Computed values

According to DFT (r2SCAN), Y3Ni3Zn8 [Immm] has a PDOS(EF) of yttrium 4d orbitals per eV per atom of Y of 0.81, a PDOS(EF) of nickel 3d orbitals per eV per atom of Ni of 0.47 and a PDOS(EF) of zinc 3d orbitals per eV per atom of Zn of 0.011.
At the r²SCAN+rVV10 level, La4BiSbS2 [P2/m] shows a PDOS(EF) of sulfur 3p orbitals per eV per atom of S of 0.051.
According to DFT (r2SCAN), Ba4PdAg2 [C2/m] has a PDOS(EF) of barium 5d orbitals per eV per atom of Ba of 0.70, a PDOS(EF) of palladium 4d orbitals per eV per atom of Pd of 0.044 and a PDOS(EF) of silver 4d orbitals per eV per atom of Ag of 0.022.
According to DFT (r2SCAN), Pd2PtAu6 [C2/m] has a PDOS(EF) of palladium 4d orbitals per eV per atom of Pd of 0.42, a PDOS(EF) of platinum 5d orbitals per eV per atom of Pt of 0.40 and a PDOS(EF) of gold 5d orbitals per eV per atom of Au of 0.089.
At the DFT (r2SCAN) level, BaIrCuAl5 [Imm2] shows a PDOS(EF) of barium 5d orbitals per eV per atom of Ba of 0.31, a PDOS(EF) of iridium 5d orbitals per eV per atom of Ir of 0.33, a PDOS(EF) of copper 3d orbitals per eV per atom of Cu of 0.050 and a PDOS(EF) of aluminum 3p orbitals per eV per atom of Al of 0.22.
At the DFT (r2SCAN) level, TiNbGe [I4/mmm] shows a PDOS(EF) of titanium 3d orbitals per eV per atom of Ti of 0.77, a PDOS(EF) of niobium 4d orbitals per eV per atom of Nb of 0.57, a PDOS(EF) of germanium 4s orbitals per eV per atom of Ge of 0.007 and a PDOS(EF) of germanium 4p orbitals per eV per atom of Ge of 0.11.
According to DFT (r2SCAN), SrPdAu4 [F-43m] has a PDOS(EF) of strontium 4d orbitals per eV per atom of Sr of 0.20, a PDOS(EF) of palladium 4d orbitals per eV per atom of Pd of 0.15 and a PDOS(EF) of gold 5d orbitals per eV per atom of Au of 0.051.
At the DFT (r2SCAN) level, LaMgPd [Pmma] shows a PDOS(EF) of lanthanum 5d orbitals per eV per atom of La of 1.13, a PDOS(EF) of lanthanum 4f orbitals per eV per atom of La of 0.12 and a PDOS(EF) of palladium 4d orbitals per eV per atom of Pd of 0.10.
According to DFT (r2SCAN), MgAg2In [P4/mmm] has a PDOS(EF) of silver 4d orbitals per eV per atom of Ag of 0.035, a PDOS(EF) of indium 5s orbitals per eV per atom of In of 0.14 and a PDOS(EF) of indium 5p orbitals per eV per atom of In of 0.40.
At the r²SCAN+U level, Na4FePtO6 [C2] shows a PDOS(EF) of iron 3d orbitals per eV per atom of Fe of 0.28, a PDOS(EF) of platinum 5d orbitals per eV per atom of Pt of 1.75 and a PDOS(EF) of oxygen 2p orbitals per eV per atom of O of 0.62.
According to DFT (r2SCAN), PdCu2Ga2 [C2/m] has a PDOS(EF) of palladium 4d orbitals per eV per atom of Pd of 0.15, a PDOS(EF) of copper 3d orbitals per eV per atom of Cu of 0.086, a PDOS(EF) of gallium 4s orbitals per eV per atom of Ga of 0.061 and a PDOS(EF) of gallium 4p orbitals per eV per atom of Ga of 0.31.
According to DFT (r2SCAN), Y6Co2Cu [Immm] has a PDOS(EF) of yttrium 4d orbitals per eV per atom of Y of 0.85, a PDOS(EF) of cobalt 3d orbitals per eV per atom of Co of 0.58 and a PDOS(EF) of copper 3d orbitals per eV per atom of Cu of 0.12.